[r2SCAN+rVV10] C₁₆H₁₂Cl₄N₂O₂ [C2/c]: distance to the convex hull = 300 meV per atom, crystal binding energy relative to isolated atoms = 4.94 eV per atom, volumetric mass density = 1.73 g/cm³